{"compound": "LiC2HO2", "space_group": "P-1, no. 2", "system": "(010) face, 14.1 Å thick film", "method": "r2SCAN", "surface electron affinity χ [eV]": 3.20}
{"compound": "Ba2BeNpSe5", "space_group": "Cmc2_1, no. 36", "method": "r2SCAN+rVV10", "Se 4p-band center vs. VBM (occupied states) [eV]": -1.70}
{"compound": "Sr2Ni3CuSi2", "space_group": "P3m1, no. 156", "method": "r2SCAN", "R at λ = 450 nm [%]": 46, "R at λ = 550 nm [%]": 48, "R at λ = 633 nm [%]": 53, "R at λ = 650 nm [%]": 55}
{"compound": "Hg3BeTe4", "space_group": "I-42m, no. 121", "method": "r2SCAN + SOC", "magnitude of the valence-band spin splitting [meV]": 2, "valence-band spin-splitting constant [eV Å]": 0.41, "conduction-electron spin splitting [meV]": 2, "conduction-band spin-splitting coefficient α [eV Å]": 0.51}
{"compound": "Ru2GeP", "space_group": "P2_1/c, no. 14", "method": "r2SCAN", "Ru 4d partial density of states at the Fermi level per eV per Ru atom": 0.43, "Ge 4s partial density of states at the Fermi level per eV per Ge atom": 0.014, "Ge 4p partial density of states at the Fermi level per eV per Ge atom": 0.10, "P 3p partial density of states at the Fermi level per eV per P atom": 0.10}
{"compound": "CaLaCuTeS2", "space_group": "Cmcm", "method": "r2SCAN+rVV10 shifted to the HSE06 gap", "computed onset–gap separation (E_onset − E_gap) [eV]": 0.98, "absorption threshold for vertical transitions at α = 10 μm⁻¹ [eV]": 3.15, "coefficient of direct absorption for 589 nm light [per μm]": 0.35, "ideal solar cell efficiency for a 0.5 μm thick absorber with direct absorption only [%]": 11.7}
{"compound": "Ba2ZnSi2S7", "space_group": "C2/c, no. 15", "method": "r2SCAN+rVV10", "average on-site force constant of Ba [N/m]": 63, "average on-site force constant of Zn [N/m]": 120, "average on-site force constant of Si [N/m]": 309, "average on-site force constant of S [N/m]": 147}
{"compound": "LiF3", "space_group": "R-3m, no. 166", "method": "PET-MAD-S 1.6 (machine-learned potential)", "formation energy per atom [eV per atom]": -1.33}